{"formula": "hexagonal-diamond germanium", "sg": "No. 194", "case": "substitutional aluminum (Al_Ge), growth conditions giving the lowest defect formation energy", "xc": "r2SCAN with HSE06 band edges", "formation energy ΔEf with the Fermi level at the center of the bandgap [eV]": -0.08}
{"formula": "fluorite-structured CaF2(110)/Be(0001) interface", "xc": "r2SCAN+rVV10", "remark": "this method failed a lab check: a work of adhesion's change between two substrates", "work of interfacial separation per unit area [J/m^2]": 0.52, "adhesion energy Wad (capped at twice the metal's surface energy) [J/m^2]": 0.52, "contact angle (CA) [deg]": 138}